Calculated properties

K2 Mn2 O15 Si4 Zn4 (Imm2) by r2SCAN+U => rms displacement at 298 K (K, a) 0.140 Å, rms displacement at 298 K (K, b) 0.103 Å, rms displacement at 298 K (K, c) 0.151 Å, rms displacement at 298 K (Zn, a) 0.088 Å, rms displacement at 298 K (Zn, b) 0.083 Å, rms displacement at 298 K (Zn, c) 0.087 Å
amorphous B68H27N5 (1.439 g/cc) by r2SCAN+rVV10 (remark: a learned potential made the glass; this method failed its lab check; its conductivities tend to be low) => Allen-Feldman thermal conductivity at 300 K 0.562 W/(m K), thermal diffusivity at 300 K 0.310 mm²/s